{"formula": "triclinic InSb₃₁O₄₈", "sg": "P1", "xc": "r2SCANh", "calculated band gap Eg [eV]": 3.0}
{"formula": "monoclinic RhSeI", "sg": "P2₁/m", "xc": "r2SCAN+rVV10", "formation enthalpy [eV atom⁻¹]": -0.4}
{"formula": "orthorhombic In₉Pd₂Mg₃", "sg": "Immm", "xc": "r2SCAN", "electric field gradient Vzz at Pd [×10²¹ V/m²]": 2.42, "Pd-site field-gradient asymmetry parameter": 0.53, "magnitude of the Pd quadrupole coupling constant [MHz]": 38.6, "Pd NQR frequency ν_NQR (highest line) [MHz]": 11.0}
{"formula": "orthorhombic CuScCaTe₃", "sg": "Cmcm", "xc": "PET-OMAD-S (machine-learned potential)", "lowest zone-center optical phonon frequency (negative if imaginary) [1/cm]": 44.39}
{"formula": "orthorhombic PrLaI₆", "sg": "Amm2", "xc": "r2SCAN+rVV10", "formation enthalpy [eV atom⁻¹]": -1.7}
{"formula": "trigonal Cu₂CeCaGe₂", "sg": "P3̄m1", "xc": "r2SCAN", "mean atoms-in-molecules (AIM) basin volume for Ca [Å³]": 14.0, "mean atoms-in-molecules (AIM) basin volume for Ce [Å³]": 20.2, "mean atoms-in-molecules (AIM) basin volume for Cu [Å³]": 18.0, "mean atoms-in-molecules (AIM) basin volume for Ge [Å³]": 25.4}
{"formula": "HTeSe2", "sg": "C2/m", "xc": "r2SCAN+rVV10", "CIELAB lightness L*": 85, "CIELAB a* (+ red, − green)": -1, "yellowness (b*)": 1, "C*": 1}
{"formula": "cubic GaPdMgSc", "sg": "F4̄3m", "xc": "r2SCAN", "formation enthalpy [eV atom⁻¹]": -0.7}
{"formula": "tetragonal Nb₂LaNaO₆", "sg": "P4/mmm", "xc": "MACE-MPA-0 (machine-learned potential)", "cell volume per atom [Å³/atom]": 13}
{"formula": "orthorhombic PtTi", "sg": "Cmcm", "xc": "r2SCAN", "formation enthalpy [eV atom⁻¹]": -1.0}
{"formula": "orthorhombic Y₃O₄Br", "sg": "Cmcm", "case": "point defect V(O), Wyckoff position 4c at (0, 0.57, 0.25), growth conditions giving the defect its lowest formation energy", "xc": "r2SCAN with HSE06 band edges", "E_form (EF at midgap) [eV]": -0.88}
{"formula": "Cs3KSe2", "sg": "P-4m2", "xc": "MS2", "remark": "doubtful: it includes the strain energy of another functional's geometry", "formation enthalpy [eV atom⁻¹]": -1.1}
{"formula": "tetragonal ZnMnGe", "sg": "I4/mmm", "xc": "r2SCAN", "nearest-neighbour bond length d(Zn–Ge) [Å]": 2.50, "nearest-neighbour bond length d(Mn–Ge) [Å]": 2.59}
{"formula": "monoclinic Zr₃Sr₂O₈", "sg": "C2/m", "case": "T = 300 K", "xc": "r2SCAN", "κL [W/m-K]": 6.5, "phonon thermal conductivity of the isotopically pure crystal [W/m-K]": 6.5, "lattice thermal conductivity κL for 100 nm grains [W/m-K]": 4.0, "lattice thermal diffusivity αL [mm²/s]": 3.0, "volumetric specific heat at constant volume [MJ/(m³ K)]": 2.14, "specific-heat-weighted anharmonic phonon linewidth in percent of frequency": 2.2}
{"formula": "monoclinic InAsTe₃", "sg": "P2₁/m", "xc": "r2SCAN+rVV10", "ωp [eV]": 0.47, "vF,rms [×10⁵ m/s]": 3.00, "ρ0 × λ [×10⁻¹⁶ Ω m²]": 782, "minimum plasma energy ħω_p [eV]": 0.34, "maximum plasma energy ħω_p [eV]": 0.57, "product of bulk resistivity and mean free path (ρ0λ) along the optimal axis [×10⁻¹⁶ Ω m²]": 616}
{"formula": "(001) monoclinic ScAuBaTe₃ surface", "sg": "P2₁/m", "case": "outermost layer Te, subsurface Te and Sc, from the bulk band edges", "xc": "r2SCAN+rVV10", "surface electron affinity (EA) [eV]": 4.5}
{"formula": "tetragonal FeCrTa₂", "sg": "P4/mmm", "xc": "r2SCAN", "bulk modulus of elasticity [GPa]": 215}
{"formula": "orthorhombic NiMg₂Sr", "sg": "Cmcm", "xc": "r2SCAN", "bulk elastic modulus [GPa]": 36}
{"formula": "trigonal Sn₂Sr", "sg": "P3̄m1", "xc": "r2SCAN", "imaginary part of the interband dielectric function at 0.5 eV": 10, "imaginary part of the interband dielectric function at 0.75 eV": 9.4, "imaginary part of the interband dielectric function at 1 eV": 10, "imaginary part of the interband dielectric function at 1.25 eV": 10, "imaginary part of the interband dielectric function at 1.5 eV": 10, "imaginary part of the interband dielectric function at 2 eV": 20}
{"formula": "trigonal Be₈RhTa₃", "sg": "P3m1", "xc": "r2SCAN", "bandwidth of hyperbolic dispersion [eV]": 0.00, "mean imaginary dielectric constant ε₂ due to interband transitions at wavelengths of 800 to 2500 nm": 40}
{"formula": "amorphous As40Te42Se18", "xc": "r2SCAN+rVV10", "remark": "a learned potential made the glass; this method failed its lab check; its conductivities tend to be low", "kAF (T = 100 K) [W/m-K]": 0.117, "kAF (T = 150 K) [W/m-K]": 0.121, "kAF (T = 200 K) [W/m-K]": 0.123, "kAF (T = 250 K) [W/m-K]": 0.124, "kAF (T = 400 K) [W/m-K]": 0.125, "kAF (T = 500 K) [W/m-K]": 0.125}
{"formula": "triclinic Sc₂₂CsC₁₇", "sg": "P1̄", "xc": "r2SCAN", "cell volume per atom [Å³/atom]": 16}
{"formula": "triclinic C₁₆H₁₄O₄S", "sg": "P1̄", "xc": "r2SCAN+rVV10", "E_hull [meV/atom]": 212, "atomization energy per atom [eV atom⁻¹]": 5.08, "volumetric mass density [g/cm³]": 1.43}
{"formula": "monoclinic HfS₂", "sg": "P2₁/m", "case": "electrons", "xc": "HSE06+SOC", "Seebeck coefficient at 300 K and a carrier concentration of 1e+18 cm⁻³ [μV/K]": -425, "Seebeck coefficient at 300 K and a carrier concentration of 1e+19 cm⁻³ [μV/K]": -233, "Seebeck coefficient at 300 K and a carrier concentration of 1e+20 cm⁻³ [μV/K]": -79, "Seebeck coefficient at 300 K and a carrier concentration of 1e+21 cm⁻³ [μV/K]": -50}
{"formula": "orthorhombic Al₄Ag₂Ba", "sg": "Cmmm", "xc": "r2SCAN", "stiffness matrix element C44 [GPa]": 44.0, "stiffness matrix element C55 [GPa]": 23.1, "stiffness matrix element C66 [GPa]": 38.5}
{"formula": "rhombohedral ZrZnO₃", "sg": "R3c", "xc": "rigid-ion Morse (force field)", "remark": "without LO-TO splitting", "highest-frequency Γ mode without LO–TO splitting [1/cm]": 866}
{"formula": "rhombohedral MgLi₃K₃I₈", "sg": "R3̄m", "xc": "r2SCAN+rVV10", "formation enthalpy [eV atom⁻¹]": -1.4}
{"formula": "orthorhombic CuSe", "sg": "Pmmn", "case": "at the lattice parameters of CuTe", "xc": "LDA", "N(E) within ~0.2 eV of EF [states/eV per atom]": 0.681}
{"formula": "KI", "sg": "Fm-3m", "xc": "r2SCAN+rVV10", "modulus of rigidity (G) [GPa]": 7.2, "Young modulus [GPa]": 18.4, "Poisson's coefficient ν": 0.28, "volumetric mass density [g/cm³]": 3.21, "bulk modulus of elasticity [GPa]": 14.0, "AU": 3.1, "expt.": "shear modulus = 6.21 GPa, Young's modulus = 14 GPa, Poisson's ratio = 0.288 (rock salt, single crystal, 298 K, Hill average of single-crystal constants, ultrasonic pulse), density = 3.1 g/cm³ (initial density of shock specimen), bulk modulus = 11.51 GPa (295 K, isothermal)"}
{"formula": "orthorhombic BiLa₃O₇", "sg": "Cmcm", "case": "holes", "xc": "r2SCAN+SOC", "(PF/τ)_max (300 K) [×10¹⁰ W/(m K² s)]": 7.9, "(PF/τ)_max (600 K) [×10¹⁰ W/(m K² s)]": 17, "(PF/τ)_max (900 K) [×10¹⁰ W/(m K² s)]": 21}
{"formula": "amorphous In-Zn-Ga-O (cation ratio In:Zn:Ga = 79:14:7)", "xc": "r2SCAN with HSE06's shift", "remark": "a learned potential made the glass", "refractive index (633 nm)": 2.141}
{"formula": "E-Al₁₈Cr₂Mg₃", "xc": "r2SCAN", "formation enthalpy [eV atom⁻¹]": -0.1}